Computed values

Crystal; Space group; Method; Result
BOPV; P4/nmm; DFT-PBEsol; "volume of the unit cell 93.61 Å³; number of atoms in the cell 8; volume per atom 11.70 Å³"
C2CsO2Rb; Cmcm; MACE-MPA-0 (machine-learned potential); "volume of the unit cell (24 atoms) 502.9 Å³; volume per atom 20.96 Å³"
CNbZr; R3m; PET-MAD-S 1.6 (machine-learned potential); "volume of the unit cell (hexagonal axes) 141.1 Å³; number of atoms in the cell 9; volume per atom 15.68 Å³"
GeHfSiZr; Pmmm; DFT-PBEsol; "volume of the unit cell 71.59 Å³; number of formula units Z 1"
Ac2AgO8Os; P-1; DFT-r2SCAN; volume of the unit cell (12 atoms) 171.0 Å³
ordered In0.6Al0.4N; C2/m; DFT-r2SCAN; volume of the unit cell (20 atoms) 219.5 Å³
Y3CuGa2Al3; P-62m; DFT-r2SCAN; volume of the unit cell (9 atoms) 177.8 Å³
Al2MgN4Si; I-42m; DFT-HSE06; volume of the unit cell (Z = 2) 167.4 Å³